| crystal | space group | system | functional | remark | result |
|---|---|---|---|---|---|
| AgCoO6Se2 | No. 33 | - | r2SCAN+U shifted to the HSE06 gap | - | long-wavelength refractive index 2.14; ion-clamped dielectric constant 4.58; refractive index n (λ = 589 nm) 2.23; Δn(λ → ∞) 0.075; birefringence Δn at 589 nm 0.084; Abbe number 17 |
| antiperovskite Mn3NRh | No. 221 | - | GGA-PBEsol | - | electrical resistivity at 300 K 42.0 micro-ohm cm |
| Hf3Sn | No. 221 | - | PET-OMat-S (machine-learned potential) | - | volume 21.7 Å³ per atom |
| Al21.6B18.4O60 glass | - | - | r²SCAN | a learned potential made the glass | DC dielectric constant 6.324 |
| CsCl-type MgRh | Pm-3m | - | r2SCAN+rVV10 | - | current spin polarization P (majority minus minority) 0.00 %; √⟨v_F²⟩ 8.12 10⁵ m/s; lowest plasma frequency ω_p along any direction 7.25 eV; ρ × λ 7.7 10⁻¹⁶ Ω m²; resistivity × electron MFP, best axis 7.7 10⁻¹⁶ Ω m²; highest ρλ among the transport axes 7.7 10⁻¹⁶ Ω m² |
| C4H7CdIN2OS2 | No. 14 | - | r2SCAN+rVV10 shifted to the HSE06 gap | - | index of refraction at 589 nm along a principal axis tilted 24° from a 1.82; refractive index (589 nm, 16° from c) 1.94; refractive index along the b axis at 589 nm 2.04 |
| Cd3S2Te | No. 44 | (100) facet, 8.5 Å thick film | GGA-PBEsol | - | surface ionization potential (IP) 5.73 eV |
| Al8Ba3Y | No. 160 | - | r²SCAN | - | Y-site V_zz 0.28 ×10²¹ V/m²; EFG asymmetry (Y) 0.00 |